Calculated properties

Calculations on AlRhF6 in R-3 with PBEsol yield an average ε_∞ of 2.956, an isotropically averaged linear thermal expansion coefficient (TEC) at 300 K of 14.93 ×10⁻⁶ K⁻¹, an α_⊥c(300 K) of 19.48 ×10⁻⁶ K⁻¹, a linear thermal expansivity along c at 300 K of 5.829 ×10⁻⁶ K⁻¹, a mode-averaged Grüneisen parameter at T = 300 K of 0.733 and a heat capacity C_p at 300 K of 155.92 J/(mol K).

Calculations on Sr2CdC3N6 in C2/m with PBEsol yield an average ε_∞ of 3.635, an isotropically averaged linear thermal expansion coefficient (TEC) at 300 K of 9.393 ×10⁻⁶ K⁻¹, a mode-averaged Grüneisen parameter at T = 300 K of 0.996, a heat capacity C_p at 300 K of 212.9 J/(mol K), an entropy S at T = 298.15 K of 262.2 J/(mol K) and a directionally averaged long-wavelength refractive index of 1.907.

Calculations on CaPb3F8 in Pm-3m with PBEsol yield an average ε_∞ of 3.161, an isotropically averaged linear thermal expansion coefficient (TEC) at 300 K of 22.99 ×10⁻⁶ K⁻¹, a mode-averaged Grüneisen parameter at T = 300 K of 2.273, a heat capacity C_p at 300 K of 292.1 J/(mol K), an entropy S at T = 298.15 K of 398.8 J/(mol K) and a directionally averaged long-wavelength refractive index of 1.778.

With PBEsol, we obtain for YNbO4 in P2/c an average ε_∞ of 4.987, an isotropically averaged linear thermal expansion coefficient (TEC) at 300 K of 7.189 ×10⁻⁶ K⁻¹, a mode-averaged Grüneisen parameter at T = 300 K of 1.294, a heat capacity C_p at 300 K of 114.78 J/(mol K), an entropy S at T = 298.15 K of 108.84 J/(mol K) and a directionally averaged long-wavelength refractive index of 2.233.

Calculations on Ti2SnGeO8 in Cmmm with PBEsol yield an average ε_∞ of 5.880, an isotropically averaged linear thermal expansion coefficient (TEC) at 300 K of 6.121 ×10⁻⁶ K⁻¹, a mode-averaged Grüneisen parameter at T = 300 K of 1.336, a heat capacity C_p at 300 K of 222.7 J/(mol K) and an entropy S at T = 298.15 K of 193.6 J/(mol K).

Calculations on Be2TeO in Cm with PBEsol yield an average ε_∞ of 5.543, an isotropically averaged linear thermal expansion coefficient (TEC) at 300 K of 5.320 ×10⁻⁶ K⁻¹, a mode-averaged Grüneisen parameter at T = 300 K of 0.444, a heat capacity C_p at 300 K of 71.76 J/(mol K), an entropy S at T = 298.15 K of 80.20 J/(mol K) and a directionally averaged long-wavelength refractive index of 2.354.

With PBEsol, we obtain for Mg3BeP2N6 in P1 an average ε_∞ of 4.379, an isotropically averaged linear thermal expansion coefficient (TEC) at 300 K of 4.811 ×10⁻⁶ K⁻¹, a mode-averaged Grüneisen parameter at T = 300 K of 0.978, a heat capacity C_p at 300 K of 184.3 J/(mol K), an entropy S at T = 298.15 K of 135.8 J/(mol K) and a directionally averaged long-wavelength refractive index of 2.093.

With PBEsol, we obtain for ordered Ba0.25Ca0.75Se in Pm-3m an average ε_∞ of 5.805, an isotropically averaged linear thermal expansion coefficient (TEC) at 300 K of 15.61 ×10⁻⁶ K⁻¹, a mode-averaged Grüneisen parameter at T = 300 K of 1.584, a heat capacity C_p at 300 K of 49.30 J/(mol K), an entropy S at T = 298.15 K of 78.96 J/(mol K) and a directionally averaged long-wavelength refractive index of 2.409.

Calculations on ordered SiSe1.5S0.5 in C2 with PBEsol yield an average ε_∞ of 6.491, an isotropically averaged linear thermal expansion coefficient (TEC) at 300 K of 10.84 ×10⁻⁶ K⁻¹, a mode-averaged Grüneisen parameter at T = 300 K of 0.495, a heat capacity C_p at 300 K of 65.79 J/(mol K), an entropy S at T = 298.15 K of 92.70 J/(mol K) and a directionally averaged long-wavelength refractive index of 2.548.

Calculations on ordered SiSe0.5S1.5 in C2 with PBEsol yield an average ε_∞ of 5.807, an isotropically averaged linear thermal expansion coefficient (TEC) at 300 K of 10.19 ×10⁻⁶ K⁻¹, a mode-averaged Grüneisen parameter at T = 300 K of 0.488, a heat capacity C_p at 300 K of 63.09 J/(mol K), an entropy S at T = 298.15 K of 78.57 J/(mol K) and a directionally averaged long-wavelength refractive index of 2.410.

With PBEsol, we obtain for Be3CdTe4 in Cm an average ε_∞ of 7.846, an isotropically averaged linear thermal expansion coefficient (TEC) at 300 K of 7.021 ×10⁻⁶ K⁻¹, a mode-averaged Grüneisen parameter at T = 300 K of 0.770, a heat capacity C_p at 300 K of 176.08 J/(mol K), an entropy S at T = 298.15 K of 257.84 J/(mol K) and a directionally averaged long-wavelength refractive index of 2.801.

Calculations on YInP2O8 in I-4m2 with PBEsol yield an average ε_∞ of 3.447, an isotropically averaged linear thermal expansion coefficient (TEC) at 300 K of 5.640 ×10⁻⁶ K⁻¹, an α_⊥c(300 K) of 5.956 ×10⁻⁶ K⁻¹, a linear thermal expansivity along c at 300 K of 5.009 ×10⁻⁶ K⁻¹, a mode-averaged Grüneisen parameter at T = 300 K of 0.956 and a heat capacity C_p at 300 K of 203.4 J/(mol K).